Calculated properties

When AuHg3Br (#166) is calculated with r2SCAN+rVV10, the PDOS(E_F) of gold 5d orbitals per eV per atom of Au is 0.051, the PDOS(E_F) of mercury 5d orbitals per eV per atom of Hg is 0.004 and the PDOS(E_F) of bromine 4p orbitals per eV per atom of Br is 0.073.

When InGa2Te4 (I-42m) is calculated with r2SCAN+rVV10, the PDOS(E_F) of indium 5s orbitals per eV per atom of In is 0.034, the PDOS(E_F) of indium 5p orbitals per eV per atom of In is 0.076, the PDOS(E_F) of gallium 4s orbitals per eV per atom of Ga is 0.36, the PDOS(E_F) of gallium 4p orbitals per eV per atom of Ga is 0.17, the PDOS(E_F) of tellurium 5s orbitals per eV per atom of Te is 0.034 and the PDOS(E_F) of tellurium 5p orbitals per eV per atom of Te is 0.25.

When Mg3MnPd6 (P21/m) is calculated with r²SCAN, the PDOS(E_F) of manganese 3d orbitals per eV per atom of Mn is 0.14 and the PDOS(E_F) of palladium 4d orbitals per eV per atom of Pd is 0.17.

We ran r2SCAN+rVV10 on LaYBiAs (R3m) and found that its PDOS(E_F) of lanthanum 5d orbitals per eV per atom of La is 0.13, its PDOS(E_F) of lanthanum 4f orbitals per eV per atom of La is 0.028, its PDOS(E_F) of yttrium 4d orbitals per eV per atom of Y is 0.11, its PDOS(E_F) of bismuth 6s orbitals per eV per atom of Bi is 0.00, its PDOS(E_F) of bismuth 6p orbitals per eV per atom of Bi is 0.12 and its PDOS(E_F) of arsenic 4s orbitals per eV per atom of As is 0.00.

When Sr7Al10 (#166) is calculated with r²SCAN, the PDOS(E_F) of strontium 4d orbitals per eV per atom of Sr is 0.37 and the PDOS(E_F) of aluminum 3p orbitals per eV per atom of Al is 0.22.

When Ba3AgTe2O9 (#164) is calculated with r²SCAN, the PDOS(E_F) of silver 4d orbitals per eV per atom of Ag is 0.063, the PDOS(E_F) of barium 5d orbitals per eV per atom of Ba is 0.002, the PDOS(E_F) of tellurium 5s orbitals per eV per atom of Te is 0.095, the PDOS(E_F) of tellurium 5p orbitals per eV per atom of Te is 0.055 and the PDOS(E_F) of oxygen 2p orbitals per eV per atom of O is 0.047.

When La2Pd4InGa3 (#115) is calculated with r²SCAN, the PDOS(E_F) of gallium 4p orbitals per eV per atom of Ga is 0.71.

When Zr2Rh5InB2 (#127) is calculated with r²SCAN, the PDOS(E_F) of zirconium 4d orbitals per eV per atom of Zr is 0.70, the PDOS(E_F) of rhodium 4d orbitals per eV per atom of Rh is 0.39, the PDOS(E_F) of indium 5s orbitals per eV per atom of In is 0.031, the PDOS(E_F) of indium 5p orbitals per eV per atom of In is 0.13 and the PDOS(E_F) of boron 2p orbitals per eV per atom of B is 0.13.

We ran r2SCAN+rVV10 on Tl2MnSb2Se6 (#12) and found that its PDOS(E_F) of thallium 6s orbitals per eV per atom of Tl is 0.070, its PDOS(E_F) of thallium 6p orbitals per eV per atom of Tl is 0.12, its PDOS(E_F) of manganese 3d orbitals per eV per atom of Mn is 0.54, its PDOS(E_F) of antimony 5s orbitals per eV per atom of Sb is 0.25, its PDOS(E_F) of antimony 5p orbitals per eV per atom of Sb is 0.043 and its PDOS(E_F) of selenium 4p orbitals per eV per atom of Se is 0.53.

We ran r²SCAN on NiPd4Pt2 (#65) and found that its PDOS(E_F) of nickel 3d orbitals per eV per atom of Ni is 1.01, its PDOS(E_F) of palladium 4d orbitals per eV per atom of Pd is 0.85 and its PDOS(E_F) of platinum 5d orbitals per eV per atom of Pt is 1.33.

We ran r²SCAN on EuC10 (#204) and found that its PDOS(E_F) of europium 5d orbitals per eV per atom of Eu is 0.075, its PDOS(E_F) of europium 4f orbitals per eV per atom of Eu is 0.065 and its PDOS(E_F) of carbon 2p orbitals per eV per atom of C is 0.035.

We ran r²SCAN on TaIr3 (#194) and found that its PDOS(E_F) of tantalum 5d orbitals per eV per atom of Ta is 0.11 and its PDOS(E_F) of iridium 5d orbitals per eV per atom of Ir is 0.35.

We ran r²SCAN on CaLaIr2Zn (#44) and found that its PDOS(E_F) of calcium 3d orbitals per eV per atom of Ca is 0.18, its PDOS(E_F) of lanthanum 5d orbitals per eV per atom of La is 0.44, its PDOS(E_F) of lanthanum 4f orbitals per eV per atom of La is 0.053, its PDOS(E_F) of iridium 5d orbitals per eV per atom of Ir is 0.30 and its PDOS(E_F) of zinc 3d orbitals per eV per atom of Zn is 0.012.

We ran r²SCAN on Zn2GaSiAs4 (I-42m) and found that its PDOS(E_F) of zinc 3d orbitals per eV per atom of Zn is 0.041, its PDOS(E_F) of gallium 4s orbitals per eV per atom of Ga is 0.004, its PDOS(E_F) of gallium 4p orbitals per eV per atom of Ga is 0.041, its PDOS(E_F) of silicon 3p orbitals per eV per atom of Si is 0.038, its PDOS(E_F) of arsenic 4s orbitals per eV per atom of As is 0.006 and its PDOS(E_F) of arsenic 4p orbitals per eV per atom of As is 0.63.

We ran r²SCAN on TiV2Mo3B4 (#38) and found that its PDOS(E_F) of titanium 3d orbitals per eV per atom of Ti is 0.35, its PDOS(E_F) of vanadium 3d orbitals per eV per atom of V is 0.65, its PDOS(E_F) of molybdenum 4d orbitals per eV per atom of Mo is 0.29 and its PDOS(E_F) of boron 2p orbitals per eV per atom of B is 0.063.

When La2PtCu3As4 (#115) is calculated with r²SCAN, the PDOS(E_F) of lanthanum 5d orbitals per eV per atom of La is 0.23, the PDOS(E_F) of lanthanum 4f orbitals per eV per atom of La is 0.10, the PDOS(E_F) of platinum 5d orbitals per eV per atom of Pt is 0.27, the PDOS(E_F) of copper 3d orbitals per eV per atom of Cu is 0.12, the PDOS(E_F) of arsenic 4s orbitals per eV per atom of As is 0.025 and the PDOS(E_F) of arsenic 4p orbitals per eV per atom of As is 0.34.

When WAlSi (P3212) is calculated with r²SCAN, the PDOS(E_F) of tungsten 5d orbitals per eV per atom of W is 1.11, the PDOS(E_F) of aluminum 3p orbitals per eV per atom of Al is 0.15 and the PDOS(E_F) of silicon 3p orbitals per eV per atom of Si is 0.10.

We ran r²SCAN on PrMgGa (#189) and found that its PDOS(E_F) of praseodymium 5d orbitals per eV per atom of Pr is 0.22, its PDOS(E_F) of gallium 4s orbitals per eV per atom of Ga is 0.002 and its PDOS(E_F) of gallium 4p orbitals per eV per atom of Ga is 0.098.

We ran r²SCAN on V2Au3 (#129) and found that its PDOS(E_F) of vanadium 3d orbitals per eV per atom of V is 0.90 and its PDOS(E_F) of gold 5d orbitals per eV per atom of Au is 0.078.

When Ca16Mg12Al (#8) is calculated with r²SCAN, the PDOS(E_F) of calcium 3d orbitals per eV per atom of Ca is 0.77 and the PDOS(E_F) of aluminum 3p orbitals per eV per atom of Al is 0.68.

When PrNiZn (P-62m) is calculated with r²SCAN, the PDOS(E_F) of praseodymium 5d orbitals per eV per atom of Pr is 0.89, the PDOS(E_F) of nickel 3d orbitals per eV per atom of Ni is 0.43 and the PDOS(E_F) of zinc 3d orbitals per eV per atom of Zn is 0.009.

We ran r²SCAN on Sc4HfIn5 (#123) and found that its PDOS(E_F) of scandium 3d orbitals per eV per atom of Sc is 0.76, its PDOS(E_F) of hafnium 5d orbitals per eV per atom of Hf is 0.84, its PDOS(E_F) of indium 5s orbitals per eV per atom of In is 0.019 and its PDOS(E_F) of indium 5p orbitals per eV per atom of In is 0.15.

When Y2ScPtGa3Ge2 (#38) is calculated with r²SCAN, the PDOS(E_F) of germanium 4p orbitals per eV per atom of Ge is 0.18.

We ran r²SCAN on La3CoIn (#167) and found that its PDOS(E_F) of lanthanum 5d orbitals per eV per atom of La is 0.69, its PDOS(E_F) of lanthanum 4f orbitals per eV per atom of La is 0.11, its PDOS(E_F) of cobalt 3d orbitals per eV per atom of Co is 0.29, its PDOS(E_F) of indium 5s orbitals per eV per atom of In is 0.012 and its PDOS(E_F) of indium 5p orbitals per eV per atom of In is 1.09.